Calculated properties

According to r2SCAN+rVV10, SrTiO3(110) (Pm-3m) deposited on YScO3(100) (Pnma) has a W_sep of 2.89 J/m2, a closest atomic contact across the interface of 1.97 Å and an interface dipole Δ of 0.33 eV.

According to DFT (r2SCAN), Ni7Ga in No. 187 has a calculated electronic band gap of 0.00 eV.

At the DFT (r2SCAN) level, Ca2Ir2Pt in No. 71 (remark: metallic, and in good metals electrons carry most of the heat) shows a Pugh's ductility index (B/G) of 2.61, a longitudinal sound velocity of 4.12 km/s, a sound velocity vT (shear mode) of 2.07 km/s, a Debye sound velocity vD of 2.33 km/s, a Debye temperature of 252 K and a κph,min of 0.61 W m⁻¹ K⁻¹.

According to TM, RbMgCuTe2 in No. 119 has a ΔEf of -0.72 eV per atom.

According to r2SCAN shifted to the HSE06 gap, Rb2HgO2 in No. 139 has a n(0) of 1.79, an electronic contribution to the dielectric constant of 3.19, a real refractive index (589 nm) of 1.83, a static electronic birefringence of 0.328, a birefringence (λ = 589 nm) of 0.378 and an Abbe's number of 23.

According to DFT (r2SCAN), Ir2S3 in No. 60 (T/K = 600) has a κL of 12 W m⁻¹ K⁻¹, a lattice thermal conductivity κl in the absence of isotopic disorder of 12 W m⁻¹ K⁻¹, a lattice thermal conductivity at a grain size of 100 nm of 7.5 W m⁻¹ K⁻¹, a thermal diffusivity of the lattice of 4.9 mm²/s, a volumetric heat capacity at constant volume of 2.51 MJ/(m³ K) and a heat-capacity-weighted anharmonic phonon linewidth as a percentage of frequency of 0.66.

At the r2SCAN+DMFT at 600 K with a fixed double counting, paramagnetic level, Na4Li2ZrTi3Te9 in P3m1 (double counting: fixed, bands: r2scan, kelvin: 600) shows a PM-state E_gap (DMFT) of 0.0 eV, a max. long-lived local moment mz (DMFT, PM phase) of 1.05 Bohr magnetons and a largest instantaneous local magnetic moment along one axis from DMFT of 1.70 Bohr magnetons.

At the r2SCAN+rVV10 level, BaPbSnTeSe2 in P3m1 shows a ΔEf of -1.08 eV per atom.

At the HISS level, substitutional S on the Te site (site 1 of 4) in In7GaTe4Se4 in No. 6 (sublattice concentration 1/8) shows a calculated widest band gap in the vicinity of the Fermi level of 1.171 eV and a calculated HOMO-LUMO gap of 1.171 eV.

According to Boltzmann equation in the hybrid HSE06, ZnP2N4 in I-4 (temperature: 300) has an average lattice thermal conductivity at room temperature from the Boltzmann transport equation (HSE06) of 34.98 W m⁻¹ K⁻¹, a HSE06 lattice thermal conductivity along the least conductive direction at room temperature of 32.8 W m⁻¹ K⁻¹, a highest-to-lowest directional ratio of lattice thermal conductivity κl at room temperature obtained by solving the BTE with HSE06 of 1.20, a mean ratio of phonon linewidth to phonon frequency at room temperature from the Boltzmann equation with HSE06 force constants of 0.70 % and a HSE06 BTE fraction of phonon thermal conductivity arising from intermode tunneling at room temperature of 0.00 %.

According to hybrid DFT (HSE06), C54 TiGe2 in Fddd (-1% biaxial strain in the (100) plane) has a lowest optical-branch frequency at the BZ center (negative for an imaginary mode) of 95.21 cm^-1.

At the LAK level, Ta3Pt4 in I4/mmm (remark: doubtful: it includes the strain energy of another functional's geometry) shows a ΔEf of -0.76 eV per atom.